crystal & symmetry & method & result \\
\hline
WV$_{3}$ & Fm$\bar{3}$m & DFT-r2SCAN & states at the Fermi level per eV per atom of its element (V 3d) 1.20; states at the Fermi level per eV per atom of its element (W 5d) 0.50 \\
NiCoSi$_{4}$ & R$\bar{3}$m & DFT-r2SCAN & states at the Fermi level per eV per atom of its element (Co 3d) 0.23; states at the Fermi level per eV per atom of its element (Ni 3d) 0.10; states at the Fermi level per eV per atom of its element (Si 3p) 0.12 \\
GaIrMn & Pnma & DFT-r2SCAN & states at the Fermi level per eV per atom of its element (Mn 3d) 0.29; states at the Fermi level per eV per atom of its element (Ir 5d) 0.34; states at the Fermi level per eV per atom of its element (Ga 4s) 0.050; states at the Fermi level per eV per atom of its element (Ga 4p) 0.17 \\
PtRh$_{2}$Mg$_{2}$Sc$_{5}$ & P4/mbm & DFT-r2SCAN & states at the Fermi level per eV per atom of its element (Sc 3d) 1.04; states at the Fermi level per eV per atom of its element (Rh 4d) 0.27; states at the Fermi level per eV per atom of its element (Pt 5d) 0.23 \\
Al$_{2}$RhTi$_{3}$C & Fd$\bar{3}$m & DFT-r2SCAN & states at the Fermi level per eV per atom of its element (Ti 3d) 1.01; states at the Fermi level per eV per atom of its element (Rh 4d) 0.19; states at the Fermi level per eV per atom of its element (Al 3p) 0.20; states at the Fermi level per eV per atom of its element (C 2p) 0.042 \\
BiSc4Te3 & Cmmm & r2SCAN+rVV10 & states at the Fermi level per eV per atom of its element (Bi 6s) 0.004; states at the Fermi level per eV per atom of its element (Bi 6p) 0.093; states at the Fermi level per eV per atom of its element (Sc 3d) 1.12; states at the Fermi level per eV per atom of its element (Te 5s) 0.006; states at the Fermi level per eV per atom of its element (Te 5p) 0.059 \\
AgNi$_{3}$Ca$_{2}$Sb$_{4}$ & P$\bar{4}$m2 & DFT-r2SCAN & states at the Fermi level per eV per atom of its element (Ca 3d) 0.18; states at the Fermi level per eV per atom of its element (Ni 3d) 0.52; states at the Fermi level per eV per atom of its element (Ag 4d) 0.071; states at the Fermi level per eV per atom of its element (Sb 5s) 0.037; states at the Fermi level per eV per atom of its element (Sb 5p) 0.33 \\
CuCeRbBr$_{6}$ & P$\bar{1}$ & r2SCAN+rVV10 & states at the Fermi level per eV per atom of its element (Ce 5d) 0.038; states at the Fermi level per eV per atom of its element (Ce 4f) 5.07; states at the Fermi level per eV per atom of its element (Cu 3d) 2.39; states at the Fermi level per eV per atom of its element (Br 4p) 0.32 \\
Nb$_{2}$Zr & I4/mmm & DFT-r2SCAN & states at the Fermi level per eV per atom of its element (Zr 4d) 1.24; states at the Fermi level per eV per atom of its element (Nb 4d) 1.15 \\
Ga$_{2}$FeLa$_{2}$Ge$_{4}$ & I4/mmm & DFT-r2SCAN & states at the Fermi level per eV per atom of its element (La 5d) 0.34; states at the Fermi level per eV per atom of its element (La 4f) 0.16; states at the Fermi level per eV per atom of its element (Fe 3d) 1.19; states at the Fermi level per eV per atom of its element (Ga 4s) 0.055; states at the Fermi level per eV per atom of its element (Ga 4p) 0.18; states at the Fermi level per eV per atom of its element (Ge 4s) 0.046 \\
HgRuTh & Cmcm & DFT-r2SCAN & states at the Fermi level per eV per atom of its element (Th 6d) 0.45; states at the Fermi level per eV per atom of its element (Th 5f) 0.16; states at the Fermi level per eV per atom of its element (Ru 4d) 0.39; states at the Fermi level per eV per atom of its element (Hg 5d) 0.007 \\
PdSbTe4 & P2/m & r2SCAN+rVV10 & states at the Fermi level per eV per atom of its element (Pd 4d) 0.34; states at the Fermi level per eV per atom of its element (Sb 5s) 0.14; states at the Fermi level per eV per atom of its element (Sb 5p) 0.19; states at the Fermi level per eV per atom of its element (Te 5s) 0.026; states at the Fermi level per eV per atom of its element (Te 5p) 0.50 \\